Calculated properties

formula, space group, functional, result
(AsCl4)(BCl4), P-42m, r2SCAN+D4, unit-cell volume (Z = 1) 277.6 Å³
Y₂ZnAlC, P4/mmm, PET-OMat-S (machine-learned potential), conventional cell volume 97.32 Å³; number of formula units Z 1
CoPd4, C2/m, r²SCAN, conventional cell volume 142.5 Å³; number of formula units Z 2; volume per atom 14.25 Å³
potassium hydrogen sulfate, P2₁2₁2₁, r²SCAN, conventional cell volume 412.7 Å³; number of formula units Z 4
SnPb₂Si₁₃, P-42m, r²SCAN, volume of the unit cell 366.4 Å³; number of formula units Z 1; volume per atom 22.90 Å³
Th₆IrIn₂, I4/m, PBE, cell volume (36 atoms) 1046 Å³; volume per atom 29.06 Å³
ordered HgS₀.₅Se₀.₅, P3m1, r²SCAN, cell volume V (4 atoms) 111.7 Å³
Sc₄HfCd₅, P4/mmm, PBEsol, cell volume (10 atoms) 209.7 Å³
CsCu₂S₂, Imm2, r2SCAN+rVV10, unit-cell volume (Z = 2) 221.9 Å³
K₂AgPdF₅, P4/mmm, r2SCAN+rVV10, unit cell volume (Z = 1) 158.9 Å³; volume per atom 17.66 Å³
NiAs-type nickel monosulfide, -, rVV10, cell volume 56.20 Å³; number of formula units Z 2
quartz (silicon dioxide), P3₂21, LDA, unit-cell volume 109.6 Å³; number of atoms in the cell 9
BaSrTi₂Te₆, P-6m2, MACE-MPA-0 (machine-learned potential), unit cell volume 312.1 Å³; number of atoms in the cell 10; volume per atom 31.21 Å³
Zn3AsI3, Pm, r2SCAN+rVV10, cell volume V (Z = 1) 212.5 Å³; volume per atom 30.36 Å³
Ca₆Ge₂Se₃S₅, Pm, HSE06, unit cell volume (16 atoms) 377.1 Å³
In₂TeSe₄, I4/m, r2SCAN+rVV10, cell volume V 398.9 Å³; number of atoms in the cell 14; volume per atom 28.49 Å³
RbAuO, I4/mmm, MACE-MPA-0 (machine-learned potential), conventional cell volume (24 atoms) 608.4 Å³
TiTa₅, P2₁/m, PET-MAD-S 1.6 (machine-learned potential), cell volume V (Z = 2) 215.4 Å³; volume per atom 17.95 Å³
BiCuVO6, P-1, r2SCAN+rVV10, unit cell volume (72 atoms) 884.2 Å³
magnesium sesquicarbide, C2/m, HSE06, unit cell volume 108.2 Å³; number of atoms in the cell 10
LuScTa₂O₈, C2, PBEsol, volume of the unit cell 270.8 Å³; number of atoms in the cell 24
copper monosulfide, P4₂/mmc, LDA, unit cell volume 68.06 Å³; number of formula units Z 2
C₆H₆CdINO₃, P-1, r2SCAN+rVV10, cell volume (Z = 2) 454.0 Å³
Co₂PtNi, Pmmm, PBEsol, unit cell volume (4 atoms) 46.86 Å³